Computed values

Q: What does PBE give for layered lithium nickel oxide [R-3m, no. 166]?
A: The volume of the conventional unit cell (hexagonal axes) is 103.1 Å³ and the number of formula units Z is 3.

Q: What does r2SCAN give for tetragonal Hf<sub>2</sub>Sn [I4/mcm, no. 140]?
A: The volume of the conventional unit cell is 263.8 Å³ and the number of atoms in the cell is 12.

Q: What does r2SCAN give for rhombohedral As<sub>4</sub>Te<sub>3</sub> [R-3m, no. 166]?
A: The volume of the conventional unit cell (hexagonal axes) is 558.1 Å³ and the number of formula units Z is 3.

Q: What does PBEsol give for monoclinic Pb<sub>2</sub>BiNbO<sub>6</sub> [C2/m, no. 12]?
A: The volume of the conventional unit cell (20 atoms) is 296.5 Å³ and the volume per atom is 14.82 Å³.

Q: What does r2SCAN give for hexagonal NaBrF<sub>2</sub> [P6<sub>3</sub>/mmc, no. 194]?
A: The volume of the conventional unit cell (Z = 2) is 144.8 Å³.

Task: estimate the r2SCAN result for tetragonal Ag<sub>5</sub>Cu<sub>3</sub> [P4/mmm, no. 123].
Answer: volume of the conventional unit cell (Z = 1) 120.8 Å³ and volume per atom 15.11 Å³

Task: estimate the r2SCAN result for monoclinic NaOH·H<sub>2</sub>O [P2<sub>1</sub>/c, no. 14].
Answer: volume of the conventional unit cell (24 atoms) 221.8 Å³

Task: estimate the HSE06 result for monoclinic Li<sub>4</sub>Fe<sub>6</sub>O<sub>11</sub> [C2, no. 5].
Answer: volume of the conventional unit cell 495.2 Å³, number of formula units Z 2 and volume per atom 11.79 Å³

Q: What does PBEsol give for monoclinic Cs<sub>4</sub>H<sub>4</sub>S<sub>2</sub>TeSe [Cm, no. 8]?
A: The volume of the conventional unit cell is 784.0 Å³ and the number of formula units Z is 2.

Q: What does LDA give for monoclinic In<sub>5</sub>GaAsPSb<sub>4</sub> [Cm, no. 8]?
A: The volume of the conventional unit cell (24 atoms) is 722.0 Å³ and the volume per atom is 30.09 Å³.

Task: estimate the r2SCAN result for cubic LaYAl<sub>4</sub> [F-43m, no. 216].
Answer: volume of the conventional unit cell 512.9 Å³, number of formula units Z 4 and volume per atom 21.37 Å³

Q: What does r2SCAN give for orthorhombic CuMgPu<sub>2</sub>O<sub>8</sub> [Cmmm, no. 65]?
A: The volume of the conventional unit cell is 290.2 Å³ and the number of formula units Z is 2.

Task: estimate the PBEsol result for Na2Li2IrO4 [C2/m].
Answer: volume of the conventional unit cell 201.0 Å³ and number of atoms in the cell 18

Q: What does r2SCAN give for monoclinic strontium magnesium tungstate (Sr<sub>2</sub>MgWO<sub>6</sub>) [C2/m, no. 12]?
A: The volume of the conventional unit cell (Z = 2) is 247.4 Å³.

Task: estimate the r2SCAN result for monoclinic KEuAsO<sub>4</sub> [P2<sub>1</sub>/m, no. 11].
Answer: volume of the conventional unit cell 244.0 Å³, number of atoms in the cell 14 and volume per atom 17.43 Å³

Task: estimate the MACE-MPA-0+D3(BJ) (machine-learned potential) result for hexagonal germanium dioxide (GeO<sub>2</sub>) [P6<sub>3</sub>22, no. 182].
Answer: volume of the conventional unit cell 214.3 Å³ and number of formula units Z 4

Task: estimate the PET-OMAD-S (machine-learned potential) result for cubic palladium diselenide.
Answer: volume of the conventional unit cell 232.7 Å³ and number of atoms in the cell 12

Task: estimate the HSEsol result for tetragonal RbInTe<sub>2</sub> [I4/mcm, no. 140].
Answer: volume of the conventional unit cell (16 atoms) 567.8 Å³ and volume per atom 35.49 Å³

Task: estimate the HSE06 result for tetragonal MgCu<sub>2</sub>SnTe<sub>4</sub> [I-42m, no. 121].
Answer: volume of the conventional unit cell (16 atoms) 482.8 Å³

Task: estimate the PBEsol result for orthorhombic Y<sub>2</sub>TaNb<sub>3</sub>Ge<sub>4</sub> [C222, no. 21] (remark: doubtful: it relaxed to a cell whose proportions differ from the given one's by over 8%).
Answer: volume of the conventional unit cell 380.0 Å³, number of formula units Z 2 and volume per atom 19.00 Å³

Task: estimate the r2SCAN+U result for triclinic Hf<sub>2</sub>MoO<sub>6</sub> [P-1, no. 2].
Answer: volume of the conventional unit cell 100.6 Å³ and number of atoms in the cell 9

Task: estimate the r2SCAN result for tetragonal Fe<sub>4</sub>RhSi [P4/mmm, no. 123].
Answer: volume of the conventional unit cell 71.22 Å³, number of atoms in the cell 6 and volume per atom 11.87 Å³

Q: What does r2SCAN+D3(BJ) give for AgSe2O5 [C2/c]?
A: The volume of the conventional unit cell is 483.9 Å³ and the number of formula units Z is 4.

Q: What does PET-OMAD-S (machine-learned potential) give for ilmenite-type potassium metaantimonate?
A: The volume of the conventional unit cell (hexagonal axes, Z = 6) is 464.2 Å³.

Task: estimate the r2SCAN+rVV10 result for cubic Sc<sub>3</sub>TiAs<sub>4</sub> [Pm-3m, no. 221].
Answer: volume of the conventional unit cell (8 atoms) 155.4 Å³ and volume per atom 19.42 Å³

Task: estimate the MACE-MPA-0 (machine-learned potential) result for Zr<sub>2</sub>InC MAX phase.
Answer: volume of the conventional unit cell 146.9 Å³, number of atoms in the cell 8 and volume per atom 18.36 Å³

Task: estimate the PBEsol result for tetragonal PrRhNiGeSb [P4/nmm, no. 129].
Answer: volume of the conventional unit cell (10 atoms) 180.8 Å³

Q: What does TPSS give for orthorhombic TiVGaAl [Pmmm, no. 47]?
A: The volume of the conventional unit cell is 58.55 Å³, the number of atoms in the cell is 4 and the volume per atom is 14.64 Å³.

Q: What does MACE-MPA-0 (machine-learned potential) give for cubic PdPt<sub>3</sub> [Pm-3m, no. 221]?
A: The volume of the conventional unit cell (Z = 1) is 62.15 Å³ and the volume per atom is 15.54 Å³.

Task: estimate the SevenNet-l3i5+D3(BJ) (machine-learned potential) result for Bi5Sb3O14 [P-1].
Answer: volume of the conventional unit cell (Z = 1) 335.6 Å³

Task: estimate the PET-OMat-S (machine-learned potential) result for hexagonal vanadium monoselenide (VSe) [P6<sub>3</sub>/mmc, no. 194] (remark: not the ground state).
Answer: volume of the conventional unit cell 71.74 Å³ and number of formula units Z 2

Q: What does r2SCAN+rVV10 give for orthorhombic ordered ZnTe<sub>0.6</sub>Se<sub>0.4</sub> [P222<sub>1</sub>, no. 17]?
A: The volume of the conventional unit cell (80 atoms) is 2058 Å³.